DFT results

## NpIn3La2Te6 [C2/m]
r2SCAN+rVV10 results
E_hull: 89 meV per atom
atomisation energy per atom: 4.14 eV per atom
density: 6.26 g/cc
heat of formation with spin-orbit effects included: -1.083 eV per atom

## hafnium zirconate [Pc], silicon–gallium defect pair (Si(Hf)–Ga(Hf)), ordered alloy phase
PBE0 results
binding energy of the complex for Ga(Hf)^{-} + Si(Hf)^{+} ⇌ (Ga(Hf)–Si(Hf))^{0} (isolated defects minus complex): 0.71 eV
binding energy of the complex for Ga(Hf)^{-} + Si(Hf)^{0} ⇌ (Ga(Hf)–Si(Hf))^{-} (isolated defects minus complex): 0.59 eV

## NaYTiO4 [Pbcm], (211) surface, ending in Na2O over 2 O, from the bulk band edges
DFT (r2SCAN) results
surface ionization potential: 6.26 eV

## MnSb2H4F16 [P-1]
r2SCAN+U+rVV10 results
nearest-neighbour bond length d(H–F): 0.95 angstrom
nearest-neighbour bond length d(Sb–F): 1.87 angstrom
nearest-neighbour bond length d(Mn–F): 2.10 angstrom

## GaInAu2Pt4 [P4/mmm]
DFT (LDA) results
N(E) within ~0.4 eV of EF: 0.311 states/eV per atom

## AgPt6KB2 [P6/mmm]
DFT (r2SCAN) results
L* (CIELAB colour): 82
CIE 1976 a* coordinate: 1
CIELAB b*: 1
chroma in the CIE L*a*b* colour space: 2

## CdAg2SiTe2Se2 [Fmm2], valence-band holes
r2SCAN+SOC results
remark: The undoped crystal's own electrons and holes change the coefficient by 10 μV/K or more up to 10¹⁸ per cm³ at 600 K and up to 10¹⁹ at 900 K, and the second set's often at heavier doping and lower temperature too. Those values, of which some even have their sign reversed, hang on the gap, and on giving electrons and holes the same relaxation time. r2SCAN usually makes a gap too narrow. HSE06 gives these bands a gap of 0.91 eV
largest ratio of power factor to scattering time at 300 K with a thermopower of at least 100 μV/K in magnitude: 15 ×10¹⁰ W/(m K² s)

## CsCl-type AgLa [Pm-3m]
DFT (r2SCAN) results
remark: metallic, and in good metals electrons carry most of the heat
Pugh's ratio B/G: 3.08
compressional wave velocity: 3.28 km s⁻¹
shear wave velocity: 1.56 km s⁻¹
average acoustic velocity: 1.76 km s⁻¹
characteristic Debye temperature Θ: 173 K
minimum phonon thermal conductivity: 0.39 W/m-K
lab value: Debye temperature = 125 K (cubic, calorimetric)

## RaGdFe2O5 [P4/mmm]
r2SCAN+U results
VB1–VB2 splitting in the spin channel of the VBM: 1.46 eV

## HfAuBa2Te5 [Cmc21]
r2SCAN+rVV10 results
EFG tensor eigenvalue Vzz for Hf: -9.66 ×10²¹ V/m²
magnitude of the Hf quadrupole coupling constant: 787 MHz
max. NQR freq. (Hf): 168 MHz

## marcasite FeTe2 [Pnnm]
revPBE results
m_spin(Fe): 0.00 μ_B

## TiMnSr2O5 [Ima2]
r2SCAN+U results
magnitude of the Mn quadrupole coupling constant: 38.7 MHz
max. NQR freq. (Mn): 11.5 MHz
EFG tensor eigenvalue Vzz for Ti: -0.93 ×10²¹ V/m²
ηQ(Ti): 0.46
magnitude of the Ti quadrupole coupling constant: 5.56 MHz
max. NQR freq. (Ti): 1.17 MHz

## Sn2InPd4Ca [R-3m]
DFT (r2SCAN) results
volume-specific absorption cross-section σ_abs/V of a small sphere in H₂O (400–700 nm): 23 μm²/μm³
volume-specific absorption cross-section σ_abs/V of a small sphere in H₂O (700–1350 nm): 7.0 μm²/μm³

## silicon monotelluride [Pnma]
DFT (r2SCAN) results
bulk modulus K: 19 GPa

## V3Ba2O9 [P21], substitutional potassium impurity at the barium site (10-fold site), site fraction 1/4
PBEsol+DMFT results
max. long-lived d moment (PM state): 0.998 μ_B
largest instantaneous d-shell magnetic moment: 1.642 μ_B

## Mg3Y9C2 [P-3m1]
DFT (r2SCAN) results
yttrium 4d density of states at the Fermi energy per eV per yttrium atom: 1.18
carbon 2p density of states at the Fermi energy per eV per carbon atom: 0.044